Simulation summary

Compound, Space group, Case, Functional, Result
monoclinic AlF₅Sr, #14, -, DFT-r2SCAN, shear modulus 35.6 GPa; Young's modulus 91.6 GPa; Poisson ratio 0.29; density 3.93 g/cm³; hydrostatic bulk modulus 70.5 GPa; universal anisotropy index 1.1
orthorhombic In₂O₅Ti, #62, n-type conduction, HSE06 + spin-orbit coupling, highest power factor over relaxation time (300 K) 2.3 ×10¹⁰ W/(m K² s); highest power factor over relaxation time (600 K) 6.6 ×10¹⁰ W/(m K² s); highest power factor over relaxation time (900 K) 12 ×10¹⁰ W/(m K² s)